Simulation summary

formula, symmetry, measured, functional, magnetization M [μ_B/atom]
K2ZrO3 (potassium zirconate), Pnma, -, HSE06 hybrid DFT, 0.00
EuAg2Te2, P-3m1, -, r²SCAN+rVV10, 1.40
Ga2SiTe5, Cmc2_1, -, r²SCAN+rVV10, 0.00
CaCrBr6, R-3, -, r2SCAN meta-GGA, 0.25
face-centered cubic cobalt, -, "saturation moment per atom 1.7 μB (fcc, bulk phase value)", r2SCAN meta-GGA, 1.84
Tl2Ca2RuO6, C2/m, -, r2SCAN meta-GGA, 0.18
LaCeTh2N4, P2/m, -, r2SCAN meta-GGA, 0.00
Co3Pt2Cu7, P2/m, -, DFT (PBEsol), 0.45